DFT results

compound, space group, functional, volume of the unit cell (20 atoms) [Å³]
AlSe4S2Br3, P-1, r2SCAN+D4, 646.4